Computed values

Sr2Bi2Te5 (P-3m1) by r²SCAN+rVV10 -> E(VB) − E(VB−1) 0.61 eV
Li2Sn2S3 (C2/m) by r2SCAN -> E(VB) − E(VB−1) 1.77 eV
Cs3La2ScSe6 (C2/m, monoclinic) by r²SCAN+rVV10 -> E(VB) − E(VB−1) 0.00 eV
TlSeS2 (P1, triclinic) by r²SCAN+rVV10 -> E(VB) − E(VB−1) 0.54 eV
Cs2PaOCl5 (I4mm, tetragonal) by r²SCAN+rVV10 -> E(VB) − E(VB−1) 0.08 eV
CsGaBr3 (P21/c) by r²SCAN+rVV10 -> E(VB) − E(VB−1) 0.00 eV
PtS6Cl2 (P-1) by r²SCAN+rVV10 -> E(VB) − E(VB−1) 0.17 eV
Rb2SmHoTe4 (P2/m) by r²SCAN+rVV10 -> E(VB) − E(VB−1) 0.00 eV
K4AtBr3 (Cmmm, orthorhombic) by r²SCAN+rVV10 -> E(VB) − E(VB−1) 0.22 eV
K2SrCu2Cl6 (C2/m, monoclinic) by r²SCAN+rVV10 -> E(VB) − E(VB−1) 0.02 eV
C6H24F2N12O10P2 (P1) by r²SCAN+rVV10 -> E(VB) − E(VB−1) 0.01 eV
Mg2In2Se5 (P-3m1, trigonal) by r²SCAN+rVV10 -> E(VB) − E(VB−1) 0.00 eV